Crystal; Symmetry; Functional; Result
Cs7BiTe; Amm2; r2SCAN+rVV10; "density 3.65 g/cm³; energy above competing phases 53 meV/atom; cohesive energy 1.77 eV/atom; states at Fermi level 0.35 per eV per atom"
H2OI3Cl; P21; PBE+D3; density 3.84 g/cm³
Al2 Co2 La1; #139; r2SCAN; "density 5.90 g/cm³; cohesive energy 4.37 eV/atom; states at Fermi level 0.754 per eV per atom"
HfTeSe; Pnma; r2SCAN; "density 7.03 g/cm³; energy above competing phases 5 meV/atom; cohesive energy 4.99 eV/atom"
As1 Bi1 O6 Pb2; #36; r2SCAN; "density 7.98 g/cm³; cohesive energy 4.17 eV/atom"
LaAgTe2; P-421m; r2SCAN+rVV10; "density 6.29 g/cm³; energy above competing phases 82 meV/atom; cohesive energy 4.23 eV/atom"
Br1 Cl1 Nb2 O4; #31; r2SCAN+rVV10; "density 4.03 g/cm³; energy above competing phases 22 meV/atom; cohesive energy 5.90 eV/atom"
Os2 Re2 W1; #166; r2SCAN; "density 21.21 g/cm³; cohesive energy 7.82 eV/atom; states at Fermi level 0.76 per eV per atom"
As1 O3 Sb1; #33; r2SCAN; "density 4.86 g/cm³; energy above competing phases 31 meV/atom; cohesive energy 4.08 eV/atom"
Li2 Te3 Th1; #148; r2SCAN+rVV10; "density 5.93 g/cm³; energy above competing phases 26 meV/atom; cohesive energy 4.13 eV/atom"
titanium monoantimonide; #198; PBEsol; "density 7.39 g/cm³; states at Fermi level 0.55 per eV per atom"
K1 Na1 Sb2 Zn2; #164; r2SCAN; "density 4.25 g/cm³; energy above competing phases -2 meV/atom; cohesive energy 2.13 eV/atom"
Nb1 Ni1 O4; #109; r2SCAN; "density 5.63 g/cm³; cohesive energy 5.81 eV/atom"
B1 C2 Zr2; #139; r2SCAN; "density 5.99 g/cm³; energy above competing phases 204 meV/atom; cohesive energy 7.28 eV/atom; states at Fermi level 0.37 per eV per atom"
Co1 Ge1 Mn1 Si1; #4; r2SCAN; "density 7.39 g/cm³; cohesive energy 4.28 eV/atom; states at Fermi level 0.41 per eV per atom"
Co1 Fe1 La1 Si2; #119; r2SCAN; "density 6.28 g/cm³; cohesive energy 5.09 eV/atom; states at Fermi level 0.651 per eV per atom"
F2 La3 Si3; #63; r2SCAN+rVV10; "density 5.39 g/cm³; energy above competing phases 11 meV/atom; cohesive energy 5.66 eV/atom; states at Fermi level 0.26 per eV per atom"
K2 Na2 S3 Se3; #4; r2SCAN+rVV10; "density 3.02 g/cm³; energy above competing phases 21 meV/atom; cohesive energy 3.02 eV/atom"
Au1 I4 O12 Rb1; #5; r2SCAN; "density 5.34 g/cm³; energy above competing phases -7 meV/atom; cohesive energy 2.86 eV/atom"
Cu1 Gd1 Pb1; #194; r2SCAN; "density 10.29 g/cm³; energy above competing phases 69 meV/atom; cohesive energy 4.00 eV/atom; states at Fermi level 0.20 per eV per atom"
Li14 O13 Si3; #5; r2SCAN; "density 2.39 g/cm³; energy above competing phases 33 meV/atom; cohesive energy 4.90 eV/atom"
B1 Be1 Re1; #62; PBE; "density 12.40 g/cm³; energy above competing phases 73 meV/atom; cohesive energy 6.27 eV/atom; states at Fermi level 0.10 per eV per atom"
lithium hexafluorostannate; #162; r2SCAN+rVV10; "density 4.36 g/cm³; energy above competing phases -82 meV/atom; cohesive energy 4.37 eV/atom"
F7 Li2 Ta1; #160; r2SCAN; "density 3.39 g/cm³; energy above competing phases 77 meV/atom"